First-principles data

Eu2PO3N (space group Cmc21, No. 36)
functional: r2SCAN+rVV10
total magnetic moment per formula unit: 14.0 μB

FeOCl-type ZrNCl
functional: r2SCAN+rVV10
total magnetic moment per formula unit: 0.00 μB